{"compound": "Ta5Mn4Ni", "space_group": "P4/mmm", "method": "HSE06", "conventional cell volume (10 atoms) [Å³]": 141.6}
{"compound": "Ge2Sb2Te4S", "space_group": "P-3m1, #164", "method": "HSE06+D3", "volume of the conventional unit cell [Å³]": 239.2, "number of formula units Z": 1, "volume per atom [Å³]": 26.58}
{"compound": "WIr2Co", "space_group": "Cmcm, #63", "method": "MACE-MPA-0 (machine-learned potential)", "unit cell volume [Å³]": 220.1, "number of formula units Z": 4}
{"compound": "YBi(BO3)2", "space_group": "R32", "method": "r2SCAN", "volume of the unit cell (hexagonal axes) [Å³]": 375.9, "number of atoms in the cell": 30}
{"compound": "CsHgInCl6", "space_group": "P312", "method": "PBEsol", "conventional cell volume [Å³]": 302.5, "number of formula units Z": 1}
{"compound": "Sn4CGe3", "space_group": "P-4m2", "method": "PET-OMat-S (machine-learned potential)", "unit cell volume (Z = 1) [Å³]": 209.1}
{"compound": "Cr5Si3", "space_group": "I4/mcm", "method": "vdW-DF-cx", "unit cell volume [Å³]": 368.6, "number of atoms in the cell": 32}
{"compound": "Tb6Ni2Ga", "space_group": "Immm, #71", "method": "r2SCAN", "unit cell volume [Å³]": 883.8, "number of formula units Z": 4}
{"compound": "SrZrN2", "space_group": "R-3m, #166", "method": "r2SCAN", "cell volume V (hexagonal axes, 12 atoms) [Å³]": 175.4}
{"compound": "Hf2N", "space_group": "I41/amd, #141", "method": "PBEsol", "cell volume V [Å³]": 183.1, "number of atoms in the cell": 12}
{"compound": "Hg3Ti6N4", "space_group": "P63/mmc, #194", "method": "r2SCAN", "unit cell volume [Å³]": 345.5, "number of atoms in the cell": 26, "volume per atom [Å³]": 13.29}
{"compound": "V3CO3", "space_group": "Pm-3m, #221", "method": "PBE", "cell volume (7 atoms) [Å³]": 66.15, "volume per atom [Å³]": 9.450}